orthorhombic LiVO₅Te (No. 19) / r²SCAN / total (electronic + ionic) dielectric constant 16.1